K2NaRhF6 [Fm-3m] by HSE06@PBE => calculated smallest direct gap 4.426 eV
La₂N₃W [Immm, no. 71] by DFT-r2SCAN => shear modulus 82.7 GPa, Young's modulus 211 GPa, Poisson ratio 0.28, density 8.77 g/cm³, hydrostatic bulk modulus 147 GPa, universal anisotropy index 0.61
rhabdophane-type cerium phosphate by DFT-HSE06 => calculated band gap 4.71 eV
AlCdPSe [R3m, no. 160] by DFT-r2SCAN => lowest optical phonon at the zone centre (negative if imaginary) 66.21 cm⁻¹, mean lattice thermal conductivity at 300 K 13.47 W/(m K), lattice thermal conductivity across the c axis at 300 K 14.57 W/(m K), lattice thermal conductivity along the c axis at 300 K 11.27 W/(m K), mean lattice thermal conductivity at 300 K with a single isotope of each element 14.05 W/(m K)
Rh5Ge3 [Pbam] by DFT-r2SCAN => volume 14.2 Å³ per atom
MgZn₈ [I4/mmm, no. 139] by PBEsol+D3(BJ) => volume 14.0 Å³ per atom
C₁₄H₁₆N₂S [P1̄, no. 2] by r2SCAN+rVV10 => electron mass (along a) 1.5 m_e
Ag2Sb2MnSe6 [C2/c] by r2SCAN+rVV10 => net moment 0.36 μB per atom